Computed values

Ba2Pd3Sb4Y (P-4m2, No. 115) was studied in r2SCAN+rVV10, where its unscreened free-electron (Drude) plasma energy equals 2.75 eV, its lowest bare plasma energy over all polarisations equals 1.19 eV, its lowest volume plasmon energy E_p equals 12.11 eV, its α_s (opaque sample) equals 56 %, its daylight transmittance of a 10 nm film equals 40 % and its hyperbolic spectral bandwidth Δ(ħω) equals 0.00 eV.